Simulation summary

Calculations on cubic ZnSe [Fm3̄m] with DFT (r2SCAN) yield a net magnetic moment per formula unit of 0.00 μB.